[HSE06] Ti₃Cu in Fm-3m (remark: doubtful: the cells may be in different spin or electronic states, so their differences needn't come from the stated change): volume of the unit cell (16 atoms) = 260.1 Å³
[HSE06] Zn3O2Se in Cmc21: volume of the unit cell = 356.2 Å³, number of formula units Z = 4
[LDA] SrAl₂HfO₆ in P4/mmm: volume of the unit cell (10 atoms) = 96.27 Å³
[HSE06] Rb2CuAuC4 in Pmmm: volume of the unit cell (8 atoms) = 215.6 Å³
[r2SCAN] Ti₄ZnC₃ in P6₃/mmc: volume of the unit cell = 191.5 Å³, number of formula units Z = 2
[r2SCAN] FeNi3Al4 in P4/mmm: volume of the unit cell (Z = 1) = 93.31 Å³
[PBE] MgCu₂O₄ in I4₁/a: volume of the unit cell (28 atoms) = 280.0 Å³
[r2SCAN] Si₂(CN₂)N₂ in Aea2: volume of the unit cell (Z = 4) = 367.9 Å³